{"compound": "LaMg₂Nd", "space_group": "No. 225", "method": "PBEsol", "remark": "not the ground state", "total magnetic moment per formula unit [μB]": 3.91}
{"compound": "NiFe₅Cr", "space_group": "No. 160", "method": "r2SCAN", "remark": "doubtful; another spin order may be lower", "net moment [μB/formula unit]": 12.93}
{"compound": "BaAu4Ga4", "space_group": "I4/m", "method": "r2SCAN", "magnetic moment [μB/formula unit]": 0.00}
{"compound": "Co₂₁Fe₂B₆", "space_group": "No. 225", "method": "PBE", "total spin moment per formula unit [μB]": 29.35}
{"compound": "Ti₃AlN₅", "space_group": "No. 6", "method": "r2SCAN", "net moment per formula unit [μB]": 0.00}
{"compound": "V₄S₃O₃", "space_group": "No. 5", "method": "PBEsol", "remark": "another spin order may be lower", "magnetic moment [μB per formula unit]": 7.98}
{"compound": "NiCaO₂", "space_group": "No. 123", "method": "r²SCAN+SOC", "remark": "another spin order may be lower", "M_tot [μB per formula unit]": 0.59}
{"compound": "Mn₃Pr₄GeO₁₂", "space_group": "No. 4", "method": "r²SCAN+U", "remark": "4f moments left out", "magnetic moment [μB/formula unit]": 0.00}
{"compound": "SnAg₂Te₂Se", "space_group": "No. 36", "method": "r²SCAN+rVV10", "total spin moment per formula unit [μB]": 0.00}
{"compound": "CuTeSeBr", "space_group": "No. 19", "method": "r²SCAN+rVV10", "magnetic moment [μB per formula unit]": 0.00}
{"compound": "ReW₂₃N₄₈", "space_group": "No. 21", "method": "r2SCAN", "net magnetic moment [μB per formula unit]": 0.00}
{"compound": "Cr4ZrSe8", "space_group": "P-3m1", "method": "r2SCAN", "remark": "another spin order may be lower", "total spin moment [μB per formula unit]": 11.60}